formula  symmetry  method  result
tetragonal HgTaNi2 intermetallic  P4/mmm  r2SCAN meta-GGA  unit cell volume (Z = 1) 59.60 Å³
tetragonal ClCu2O8Pb2RuSr2  P4/mmm  r2SCAN meta-GGA  unit cell volume 230.1 Å³; number of atoms in the cell 16